1. Hg2LiNaCl6 (#148): r2SCAN with spin–orbit coupling VB spin splitting 0.00 meV, valence-band linear Rashba/Dresselhaus spin-splitting coefficient 0.00 eV Å, spin splitting of the conduction band 0.00 meV, SOC-induced spin-splitting parameter α (conduction band) 0.00 eV Å
2. Ba3GeTe4 (#31): r2SCAN with spin–orbit coupling VB spin splitting 95 meV, valence-band linear Rashba/Dresselhaus spin-splitting coefficient 0.96 eV Å, spin splitting of the conduction band 0.00 meV
3. RbCuIn2Br8 (R-3): r2SCAN with spin–orbit coupling VB spin splitting 0.00 meV, valence-band linear Rashba/Dresselhaus spin-splitting coefficient 0.00 eV Å, spin splitting of the conduction band 0.00 meV, SOC-induced spin-splitting parameter α (conduction band) 0.00 eV Å
4. C4H10CuIN2 (C2/m): r2SCAN with spin–orbit coupling VB spin splitting 0.00 meV, valence-band linear Rashba/Dresselhaus spin-splitting coefficient 0.00 eV Å, spin splitting of the conduction band 0.00 meV, SOC-induced spin-splitting parameter α (conduction band) 0.00 eV Å
5. C13H12N4O4 (P21): r2SCAN with spin–orbit coupling VB spin splitting 0.00 meV, spin splitting of the conduction band 0.00 meV
6. Sr2HF10P (#2): r2SCAN with spin–orbit coupling VB spin splitting 0.00 meV, valence-band linear Rashba/Dresselhaus spin-splitting coefficient 0.00 eV Å, spin splitting of the conduction band 0.00 meV, SOC-induced spin-splitting parameter α (conduction band) 0.00 eV Å
7. SnCuLaSe3 (#11): r2SCAN with spin–orbit coupling VB spin splitting 0.00 meV, valence-band linear Rashba/Dresselhaus spin-splitting coefficient 0.00 eV Å, spin splitting of the conduction band 0.00 meV, SOC-induced spin-splitting parameter α (conduction band) 0.00 eV Å
8. ThGaNaCl6 (#102): r2SCAN with spin–orbit coupling VB spin splitting 7 meV, spin splitting of the conduction band 15 meV
9. Fr2AgGa3F12 (R-3m): r2SCAN with spin–orbit coupling VB spin splitting 0.00 meV, valence-band linear Rashba/Dresselhaus spin-splitting coefficient 0.00 eV Å, spin splitting of the conduction band 0.00 meV, SOC-induced spin-splitting parameter α (conduction band) 0.00 eV Å
10. Cs3Br2Cl (#71): r2SCAN with spin–orbit coupling VB spin splitting 0.00 meV, valence-band linear Rashba/Dresselhaus spin-splitting coefficient 0.00 eV Å, spin splitting of the conduction band 0.00 meV, SOC-induced spin-splitting parameter α (conduction band) 0.00 eV Å
11. HfHgS2 (#156): r2SCAN with spin–orbit coupling VB spin splitting 1 meV, spin splitting of the conduction band 0.00 meV, SOC-induced spin-splitting parameter α (conduction band) 0.08 eV Å
12. Ba4HF24P3 (#2): r2SCAN with spin–orbit coupling VB spin splitting 0.00 meV, valence-band linear Rashba/Dresselhaus spin-splitting coefficient 0.00 eV Å, spin splitting of the conduction band 0.00 meV, SOC-induced spin-splitting parameter α (conduction band) 0.00 eV Å
13. CdPb4F10 (#166): r2SCAN with spin–orbit coupling VB spin splitting 0.00 meV, valence-band linear Rashba/Dresselhaus spin-splitting coefficient 0.00 eV Å, spin splitting of the conduction band 0.00 meV, SOC-induced spin-splitting parameter α (conduction band) 0.00 eV Å
14. ScGa2Cl5 (C2/c): r2SCAN with spin–orbit coupling VB spin splitting 0.00 meV, valence-band linear Rashba/Dresselhaus spin-splitting coefficient 0.00 eV Å, spin splitting of the conduction band 0.00 meV, SOC-induced spin-splitting parameter α (conduction band) 0.00 eV Å
15. AgGa2Te3I (Cm): r2SCAN with spin–orbit coupling VB spin splitting 9 meV, valence-band linear Rashba/Dresselhaus spin-splitting coefficient 0.57 eV Å, spin splitting of the conduction band 23 meV, SOC-induced spin-splitting parameter α (conduction band) 0.74 eV Å
16. C3H16As2N2O8 (#15): r2SCAN with spin–orbit coupling VB spin splitting 0.00 meV, valence-band linear Rashba/Dresselhaus spin-splitting coefficient 0.00 eV Å, spin splitting of the conduction band 0.00 meV, SOC-induced spin-splitting parameter α (conduction band) 0.00 eV Å
17. Al2Sr2SiO7 (#4): r2SCAN with spin–orbit coupling VB spin splitting 12 meV, valence-band linear Rashba/Dresselhaus spin-splitting coefficient 0.07 eV Å, spin splitting of the conduction band 0.00 meV
18. CaSO3 (#14): r2SCAN with spin–orbit coupling VB spin splitting 0.00 meV, valence-band linear Rashba/Dresselhaus spin-splitting coefficient 0.00 eV Å, spin splitting of the conduction band 0.00 meV, SOC-induced spin-splitting parameter α (conduction band) 0.00 eV Å
19. CdNa3K3Cl8 (#166): r2SCAN with spin–orbit coupling VB spin splitting 0.00 meV, valence-band linear Rashba/Dresselhaus spin-splitting coefficient 0.00 eV Å, spin splitting of the conduction band 0.00 meV, SOC-induced spin-splitting parameter α (conduction band) 0.00 eV Å
20. C11H12Br2N2Pd (#2): r2SCAN with spin–orbit coupling VB spin splitting 0.00 meV, valence-band linear Rashba/Dresselhaus spin-splitting coefficient 0.00 eV Å, spin splitting of the conduction band 0.00 meV, SOC-induced spin-splitting parameter α (conduction band) 0.00 eV Å
21. AgMoO6As (#19): r2SCAN with spin–orbit coupling VB spin splitting 23 meV, valence-band linear Rashba/Dresselhaus spin-splitting coefficient 0.12 eV Å, spin splitting of the conduction band 0.00 meV
22. HfTeSe4 (#12): r2SCAN with spin–orbit coupling VB spin splitting 0.00 meV, valence-band linear Rashba/Dresselhaus spin-splitting coefficient 0.00 eV Å, spin splitting of the conduction band 0.00 meV, SOC-induced spin-splitting parameter α (conduction band) 0.00 eV Å
23. C4H9Cl3Sn (#11): r2SCAN with spin–orbit coupling VB spin splitting 0.00 meV, valence-band linear Rashba/Dresselhaus spin-splitting coefficient 0.00 eV Å, spin splitting of the conduction band 0.00 meV, SOC-induced spin-splitting parameter α (conduction band) 0.00 eV Å
24. ThCu2Rb2Te4 (#12): r2SCAN with spin–orbit coupling VB spin splitting 0.00 meV, valence-band linear Rashba/Dresselhaus spin-splitting coefficient 0.00 eV Å, spin splitting of the conduction band 0.00 meV, SOC-induced spin-splitting parameter α (conduction band) 0.00 eV Å